Ba2CuZnGa2 in P-6m2 | GGA-PBEsol (remark: doubtful) | intraband plasma frequency ωp (E ∥ c): 2.849 eV | c-axis resistivity–mean free path product: 18.08 10⁻¹⁶ Ω m²